First-principles data

crystal & space group & method & result \\
\hline
CsKThBr$_6$ & P$\bar{3}$1c, #163 & r2SCAN+rVV10 & Th 5f-band center vs. VBM (occupied states) -0.56 eV; n(Br 4p) per atom summed over filled states 5.5; Br 4p-band center vs. VBM (occupied states) -0.82 eV \\
K4GeBr6 & P4/mnc & r2SCAN+rVV10 & Br 4p-band center vs. VBM (occupied states) -2.10 eV \\
CuAu-type copper indium telluride & - & r2SCAN+rVV10 & Te 5s-band center vs. VBM (occupied states) -11.71 eV; n(Te 5p) per atom summed over filled states 4.5; Te 5p-band center vs. VBM (occupied states) -3.26 eV \\
RbPbInCl6 & P-31c & r2SCAN+rVV10 & In 5s-band center vs. VBM (occupied states) -6.21 eV; n(In 5p) per atom summed over filled states 1.4; n(Cl 3p) per atom summed over filled states 5.5; Cl 3p-band center vs. VBM (occupied states) -1.55 eV \\
CsTlSn2Cl6 & C2/c & r2SCAN+rVV10 & Sn 5s-band center vs. VBM (occupied states) -4.59 eV; n(Sn 5p) per atom summed over filled states 1.5; n(Cl 3p) per atom summed over filled states 5.5; Cl 3p-band center vs. VBM (occupied states) -2.41 eV \\
TbAgTe$_2$ & P$\bar{4}$2$_1$m, #113 & r2SCAN+rVV10 & Te 5p-band center vs. VBM (occupied states) -2.55 eV \\
Ba$_2$SnS$_4$ & P2$_1$/c, #14 & r2SCAN+rVV10 & S 3p-band center vs. VBM (occupied states) -1.61 eV \\
Lu$_2$CdSe$_4$ & Fd$\bar{3}$m, #227 & r2SCAN+rVV10 & Se 4p-band center vs. VBM (occupied states) -2.03 eV \\
Cs$_5$TaS$_4$Br$_2$ & Amm2, #38 & r2SCAN+rVV10 & Br 4p-band center vs. VBM (occupied states) -1.42 eV \\
Cs2Ce3Br8 & P-1 & r2SCAN+U & Br 4p-band center vs. VBM (occupied states) -4.81 eV \\
Tl$_2$CdBr$_4$ & Pbam, #55 & r2SCAN+rVV10 & Br 4p-band center vs. VBM (occupied states) -1.74 eV \\
CsTl$_4$Br$_5$ & Immm, #71 & r2SCAN+rVV10 & Br 4p-band center vs. VBM (occupied states) -1.75 eV \\
KBiCuCl$_6$ & C2, #5 & r2SCAN+U+rVV10 & Cu 3d-band center vs. VBM (occupied states) -3.51 eV; n(Cl 3p) per atom summed over filled states 5.5; Cl 3p-band center vs. VBM (occupied states) -1.77 eV \\
C26H24Cl6Ga2P2 & P-1 & r2SCAN+rVV10 & H 1s-band center vs. VBM (occupied states) -5.03 eV; n(Cl 3p) per atom summed over filled states 5.5; Cl 3p-band center vs. VBM (occupied states) -1.70 eV \\
Fe2GeS4 & Pnma & r2SCAN meta-GGA & S 3p-band center vs. VBM (occupied states) -3.84 eV \\
Pb$_2$I$_3$Cl & P$\bar{3}$m1, #164 & r2SCAN+rVV10 & Cl 3p-band center vs. VBM (occupied states) -2.49 eV \\